Simulation summary

Within LDA, ZrN on 1.8 nm HfO2 and 0.7 nm SiO2, cap plane with 1 Al and 1 Y, oxygen plane with 3 vacant, contact plane with 4 vacant is found to have a threshold voltage of 0.396 V, a log10 of the gate leakage of -4.36 A/cm², an effective work function of 4.60 eV and a work of separation of 8.19 J/m².
the 2.2 nm HfO2 film on 0.7 nm SiO2 with a top electrode of HfN and 3 C in the oxygen atomic layer was studied in r2SCAN, where its threshold voltage equals 0.147 V, its log10 of the gate leakage equals -4.98 A/cm² and its effective work function equals 4.36 eV.